Computed values

## a-Si0.64La0.36O1.82
HSE results
remark: a learned potential made the glass
theoretical gap with tail states: 5.872 eV